DFT results

Calculations on La2Rh3CuSn4 in P-4m2 with r²SCAN yield a hyperbolic bandwidth of 0.00 eV and a mean imaginary part of the interband dielectric function from 800 to 2500 nm of 31. Calculations on diyttrium carbide in Cmcm with r²SCAN (remark: elastically unstable) yield a C44 of 58.1 GPa, a C55 of 43.6 GPa and a C66 of -24.8 GPa.